{"formula": "Zr3NiRhPdAl3", "sg": "P-6", "xc": "r2SCAN meta-GGA", "reflectance at a wavelength of 450 nm [%]": 53, "reflectance at a wavelength of 550 nm [%]": 59, "reflectance at a wavelength of 633 nm [%]": 57, "reflectance at a wavelength of 650 nm [%]": 56}
{"formula": "Sc4NS3", "sg": "Cmmm", "xc": "r2SCAN meta-GGA", "reflectance at a wavelength of 450 nm [%]": 16, "reflectance at a wavelength of 550 nm [%]": 31, "reflectance at a wavelength of 633 nm [%]": 52, "reflectance at a wavelength of 650 nm [%]": 55}
{"formula": "Ca2Rh3IrSn4", "sg": "P-4m2", "xc": "r2SCAN meta-GGA", "reflectance at a wavelength of 450 nm [%]": 46, "reflectance at a wavelength of 550 nm [%]": 54, "reflectance at a wavelength of 633 nm [%]": 62, "reflectance at a wavelength of 650 nm [%]": 64}
{"formula": "YCu5Au7", "sg": "Imm2", "xc": "r2SCAN meta-GGA", "reflectance at a wavelength of 450 nm [%]": 53, "reflectance at a wavelength of 550 nm [%]": 59, "reflectance at a wavelength of 633 nm [%]": 71, "reflectance at a wavelength of 650 nm [%]": 73}
{"formula": "Pd6Zn2Si", "sg": "P-62m", "xc": "r2SCAN meta-GGA", "reflectance at a wavelength of 450 nm [%]": 51, "reflectance at a wavelength of 550 nm [%]": 61, "reflectance at a wavelength of 633 nm [%]": 65, "reflectance at a wavelength of 650 nm [%]": 65}
{"formula": "NiH", "sg": "Fm-3m", "xc": "r2SCAN meta-GGA", "reflectance at a wavelength of 450 nm [%]": 47, "reflectance at a wavelength of 550 nm [%]": 51, "reflectance at a wavelength of 633 nm [%]": 55, "reflectance at a wavelength of 650 nm [%]": 56}
{"formula": "Ba3Pd2Au2Ge4", "sg": "Immm", "xc": "r2SCAN meta-GGA", "reflectance at a wavelength of 450 nm [%]": 35, "reflectance at a wavelength of 550 nm [%]": 46, "reflectance at a wavelength of 633 nm [%]": 53, "reflectance at a wavelength of 650 nm [%]": 54}
{"formula": "Ti2CSb", "sg": "R-3m", "xc": "r2SCAN meta-GGA", "reflectance at a wavelength of 450 nm [%]": 38, "reflectance at a wavelength of 550 nm [%]": 55, "reflectance at a wavelength of 633 nm [%]": 56, "reflectance at a wavelength of 650 nm [%]": 57}